Calculated properties

Formula, Space group, Case, Functional, Remark, Absorption onset (α = 1 μm⁻¹) [eV]
tetragonal calcium titanium trioxide perovskite, -, "gap: HSE06, wavelength: 589, thickness: 500", "r2SCAN with independent particles and HSE06's gap, where absorption reaches 1 per μm", -, 3.99
potassium aluminium molybdate, "P-3m1, no. 164", -, "r2SCAN with independent particles and HSE06's gap, where absorption reaches 1 per μm", -, 5.71
MgMo2O6, "P4_2/mnm, no. 136", -, "an independent-particle absorption spectrum (r2SCAN, shifted to HSE06's gap)", "by direct transitions alone, 0.24 eV above the indirect gap", 2.50